With the study of a defect (r2SCAN, along one configuration coordinate), we obtain for an As dopant on a Se site in ordered Ge0.5Si0.5Se2 (#82) a room-temperature width of the acceptor's emission band of 0.42 eV and a defect's Huang-Rhys factor of 22.2.